{"formula": "O3PbSn", "sg": "R-3, No. 148", "xc": "r2SCAN+rVV10", "unit-cell volume (hexagonal axes, 30 atoms) [Å³]": 490.0, "volume per atom [Å³]": 16.33}
{"formula": "HfVP", "sg": "P-62m", "xc": "DFT (PBEsol)", "unit-cell volume (Z = 3) [Å³]": 131.5, "volume per atom [Å³]": 14.62}
{"formula": "B2 AgMg", "xc": "PET-MAD-S 1.6 (machine-learned potential)", "unit-cell volume [Å³]": 35.94, "number of atoms in the cell": 2, "volume per atom [Å³]": 17.97}
{"formula": "MnCo4Pd", "sg": "P2/m", "xc": "r2SCAN+rVV10", "unit-cell volume (Z = 1) [Å³]": 72.13, "volume per atom [Å³]": 12.02}
{"formula": "AgBiO4Zn2", "sg": "Pmc2_1, No. 26", "xc": "DFT (PBEsol)", "unit-cell volume [Å³]": 215.9, "number of formula units Z": 2, "volume per atom [Å³]": 13.49}
{"formula": "Bi2In2Ni3", "sg": "C2/m, No. 12", "xc": "DFT (PBEsol)", "unit-cell volume [Å³]": 263.3, "number of formula units Z": 2}
{"formula": "As4CdGa2Ge", "sg": "I-42m, No. 121", "xc": "DFT (PBEsol)", "unit-cell volume [Å³]": 383.8, "number of atoms in the cell": 16}
{"formula": "Cu2O4Zn", "sg": "I4_1/a, No. 88", "xc": "DFT (PBEsol)", "unit-cell volume (Z = 4) [Å³]": 269.9}
{"formula": "AlBaGeH", "sg": "P3m1, No. 156", "xc": "MS2", "unit-cell volume [Å³]": 85.38, "number of formula units Z": 1}
{"formula": "Na2NbO6Ta", "sg": "Fm-3m, No. 225", "xc": "MACE-MPA-0 (machine-learned potential)", "unit-cell volume (40 atoms) [Å³]": 510.1, "volume per atom [Å³]": 12.75}
{"formula": "CMo", "sg": "P2_1/m, No. 11", "xc": "r2SCAN-L", "unit-cell volume (4 atoms) [Å³]": 45.30}
{"formula": "AgAsSr2", "sg": "Fm-3m, No. 225", "xc": "PET-MAD-S 1.6 (machine-learned potential)", "unit-cell volume (16 atoms) [Å³]": 451.4, "volume per atom [Å³]": 28.21}